First-principles data

1. cubic Cs2Ge2O3 [I2_13]: the study of doping limits (r2SCAN, against HSE06's band edges) p-type doping limit above the valence-band top -0.32 eV, n-type doping limit below the conduction-band bottom 0.67 eV
2. orthorhombic ScSbS3 [Pnma]: the study of doping limits (r2SCAN+rVV10, against HSE06's band edges) p-type doping limit above the valence-band top 0.55 eV, n-type doping limit below the conduction-band bottom 0.37 eV
3. tetragonal AlSbO4 [I4_1md]: the study of doping limits (r2SCAN, against HSE06's band edges) p-type doping limit above the valence-band top 1.31 eV, n-type doping limit below the conduction-band bottom -0.01 eV
4. CdZnS2 [I-42d]: the study of doping limits (r2SCAN+rVV10, against HSE06's band edges) p-type doping limit above the valence-band top -0.18 eV, n-type doping limit below the conduction-band bottom -0.35 eV, higher doping limit -0.18 eV